Calculated properties

[r2SCAN+rVV10] orthorhombic V3B4(112)/rhombohedral Bi2Se3(0001) interface: shortest distance across = 2.00 Å, interface dipole = -0.161 eV
[r2SCAN+rVV10] P4/mmm CoPt(001) on F-43m InAs(100): shortest distance across = 2.45 Å, interface dipole = -0.34 eV
[r2SCAN+rVV10] hexagonal TaGe2(0001)/rhombohedral TeO3(0001) interface: shortest distance across = 1.81 Å, interface dipole = -3.39 eV
[r2SCAN+rVV10] P3121 GeO2(10-10) on Pbam Ca2SnO4(010): shortest distance across = 1.77 Å
[r2SCAN+rVV10] Pbcn Mo2C(010) on C2/c Ta2O5(110): shortest distance across = 2.07 Å, interface dipole = 0.64 eV
[r2SCAN+rVV10] cubic TiN(100)/hexagonal YCuO2(11-22) interface: shortest distance across = 2.01 Å, interface dipole = 0.842 eV
[r2SCAN+rVV10] tetragonal RuO2(101)/orthorhombic Bi2MoO6(110) interface: shortest distance across = 2.04 Å, interface dipole = 0.59 eV
[r2SCAN+rVV10] Pm-3m NbRh3(111) on P21/c ZrO2(110): shortest distance across = 1.98 Å, interface dipole = 1.62 eV